rhombohedral Zr₃Ta₂C₅ [R-3m] by r2SCAN => r2SCAN resistivity of a square wire of width 8 nm at 300 K 42.6 μΩ cm